* Ba2Pd4Ge3Bi (space group P-4m2): r2SCAN average Bader volume per Ba atom 24.9 Å³, average Bader volume per Pd atom 22.0 Å³, average Bader volume per Ge atom 20.1 Å³, average Bader volume per Bi atom 25.8 Å³
* (100)-oriented InAg2Mg2 surface (space group P4/mbm), 7.5 Å film: r2SCAN+SOC workfunction 3.9 eV
* Fr2BaP2O6 (space group R-3m): HSE06 calculated Eg^dir 6.01 eV, calculated band gap with SOC 5.67 eV, calculated smallest direct gap including spin–orbit coupling (SOC) 5.99 eV
* GeSiC2 (space group R3m), at 20 GPa: r2SCAN50 calculated band gap 3.2 eV